DFT results

Crystal; Symmetry; System; Theory; E_form (mid-gap Fermi level, growth conditions favoring the defect) [eV]
germanium disulfide; P4₂/nmc; hydrogen interstitial defect (Hᵢ); the study of a defect (r²SCAN+rVV10, against HSE06's band edges, with one trapped carrier's self-interaction removed); 1.11